ZrSiC2 [P3m1, #156] by PBEsol → cell volume (Z = 2) 105.3 Å³
Chevrel-phase LaMo6Se8 by r2SCAN → unit-cell volume (hexagonal axes, Z = 3) 958.5 Å³